{"compound": "Ti2Cd", "space_group": "P63/mmc", "method": "r2SCAN", "volume of the conventional unit cell (Z = 2) [Å³]": 110.8}
{"compound": "Ga15BiAs16", "space_group": "I-43m, no. 217", "method": "r2SCAN", "unit cell volume [Å³]": 1505, "number of atoms in the cell": 64}
{"compound": "LiAlTe2 (lithium aluminum ditelluride)", "space_group": "I-42d, no. 122", "method": "PBE", "volume of the conventional unit cell (Z = 4) [Å³]": 489.9}
{"compound": "BaNiO2", "space_group": "Cmcm", "method": "r2SCAN", "unit cell volume [Å³]": 250.9, "number of formula units Z": 4}
{"compound": "SrLaSbS4", "space_group": "Pnma", "method": "r²SCAN+rVV10", "conventional cell volume (28 atoms) [Å³]": 700.3}
{"compound": "tetragonal perovskite SnTiO3", "method": "AM05", "unit-cell volume (Z = 1) [Å³]": 65.75}
{"compound": "TlCuHfSe3", "space_group": "Cmcm", "method": "r2SCAN", "volume of the conventional unit cell (24 atoms) [Å³]": 573.6}
{"compound": "MgScRh4", "space_group": "F-43m, no. 216", "method": "TM", "unit cell volume (Z = 4) [Å³]": 383.9}
{"compound": "HgTlGaSnBr4", "space_group": "Cm", "method": "PBEsol", "unit cell volume (Z = 2) [Å³]": 482.5}
{"compound": "RuFeCo4", "space_group": "Pmmm, no. 47", "method": "SevenNet-0 (machine-learned potential)", "unit-cell volume (Z = 1) [Å³]": 66.85}
{"compound": "LaTiAsO6", "space_group": "P312, no. 149", "method": "PBE", "cell volume V (9 atoms) [Å³]": 116.9, "volume per atom [Å³]": 12.98}
{"compound": "orthorhombic germanium(II) sulfide", "space_group": "Pnma, no. 62", "method": "optB86b-vdW", "cell volume [Å³]": 165.5, "number of formula units Z": 4, "volume per atom [Å³]": 20.69}
{"compound": "K2PdH4", "space_group": "I4/mmm, no. 139", "method": "PBE", "unit cell volume (Z = 2) [Å³]": 263.0}
{"compound": "NbHfB2", "space_group": "Amm2, no. 38", "method": "MACE-MPA-0 (machine-learned potential)", "unit cell volume [Å³]": 97.17, "number of atoms in the cell": 8, "volume per atom [Å³]": 12.15}
{"compound": "In2GaAl2As5", "space_group": "I-4m2, no. 119", "method": "r2SCAN", "unit cell volume (20 atoms) [Å³]": 499.2}
{"compound": "BiZrO4", "space_group": "P-1, no. 2", "method": "HSE06", "unit-cell volume [Å³]": 316.6, "number of formula units Z": 4}
{"compound": "Ga2V4S7", "space_group": "R3m, no. 160", "method": "r2SCAN", "volume of the conventional unit cell (hexagonal axes) [Å³]": 716.8, "number of formula units Z": 3}
{"compound": "WFe2B2", "space_group": "P4/mbm, no. 127", "method": "r2SCAN", "unit cell volume (20 atoms) [Å³]": 195.4}
{"compound": "Zr2MoSb", "space_group": "P4/mmm", "method": "PBEsol", "unit cell volume (Z = 1) [Å³]": 78.67}
{"compound": "Hf5Nb3", "space_group": "C2/m, no. 12", "method": "r2SCAN", "unit-cell volume [Å³]": 3315, "number of formula units Z": 20, "volume per atom [Å³]": 20.72}
{"compound": "InVO4 (indium orthovanadate)", "space_group": "F-43m, no. 216", "method": "r²SCANh", "conventional cell volume (Z = 4) [Å³]": 628.0}
{"compound": "HgMgTe2", "space_group": "R3m, no. 160", "method": "r2SCAN", "volume of the unit cell (hexagonal axes, 12 atoms) [Å³]": 415.4, "volume per atom [Å³]": 34.62}
{"compound": "C14 ScMn2", "space_group": "P6_3/mmc, no. 194", "method": "SCAN", "unit-cell volume [Å³]": 195.1, "number of formula units Z": 4, "volume per atom [Å³]": 16.26}
{"compound": "NbGa2", "space_group": "Pnma, no. 62", "method": "r2SCAN", "cell volume [Å³]": 193.0, "number of atoms in the cell": 12, "volume per atom [Å³]": 16.08}
{"compound": "rhombohedral elemental bismuth", "method": "r2SCAN", "cell volume (hexagonal axes, 6 atoms) [Å³]": 219.8, "volume per atom [Å³]": 36.63}
{"compound": "TiAuAl", "space_group": "I4mm, no. 107", "method": "rSCAN", "conventional cell volume (Z = 2) [Å³]": 97.44}
{"compound": "BaRh3Bi2", "space_group": "P6/mmm", "method": "r2SCAN", "volume of the unit cell (6 atoms) [Å³]": 136.8, "volume per atom [Å³]": 22.80}
{"compound": "Ni3N", "space_group": "P6322", "method": "r2SCAN", "volume of the conventional unit cell [Å³]": 76.80, "number of atoms in the cell": 8, "volume per atom [Å³]": 9.600}
{"compound": "YPt2InAs", "space_group": "P4/nmm", "method": "PBEsol", "cell volume V [Å³]": 202.6, "number of formula units Z": 2}
{"compound": "Gd2Zn2O5", "space_group": "C2/m, no. 12", "method": "r2SCAN", "cell volume V [Å³]": 937.4, "number of formula units Z": 8}
{"compound": "Ag3BiSe4", "space_group": "Pmm2, no. 25", "method": "SevenNet-0 (machine-learned potential)", "volume of the conventional unit cell [Å³]": 234.5, "number of formula units Z": 1, "volume per atom [Å³]": 29.32}
{"compound": "C20H18N4", "space_group": "P-1, no. 2", "method": "HSE06+D3(BJ)", "remark": "doubtful: the cell isn't fully relaxed", "volume of the unit cell (42 atoms) [Å³]": 397.2}